When CoPtO₂ (space group R3̄m, rhombohedral) is calculated with vdW-DF-cx, the conventional cell volume (hexagonal axes, 12 atoms) is 122.2 Å³ and the volume per atom is 10.18 Å³.

When SnNbBa₂O₆ (space group Fm3̄m, cubic) is calculated with MACE-MPA-0 (machine-learned potential), the conventional cell volume (Z = 4) is 594.4 Å³ and the volume per atom is 14.86 Å³.

When Tl2ThF6 (space group P-62m) is calculated with DFT-r2SCAN, the conventional cell volume (9 atoms) is 157.0 Å³.

When TiZrN₂Cl₂ (space group P2₁/m, monoclinic) is calculated with r²SCAN+rVV10, the conventional cell volume is 219.2 Å³, the number of formula units Z is 2 and the volume per atom is 18.27 Å³.

When Hf₂C (space group Fd3̄m, cubic) is calculated with PET-OMAD-S (machine-learned potential), the conventional cell volume is 777.1 Å³, the number of atoms in the cell is 48 and the volume per atom is 16.19 Å³.

We ran MACE-MPA-0 (machine-learned potential) on Sn₂TiO₆ (space group C2, monoclinic) and found that its conventional cell volume is 237.6 Å³ and its number of atoms in the cell is 18.

When Sn₃Zn₂O₈ (space group P6₃mc, hexagonal) is calculated with SevenNet-0 (machine-learned potential), the conventional cell volume (26 atoms) is 329.5 Å³.

We ran DFT-PBE on AlSrLiF₆ (space group P3̄1c, trigonal) and found that its conventional cell volume is 238.5 Å³ and its number of formula units Z is 2.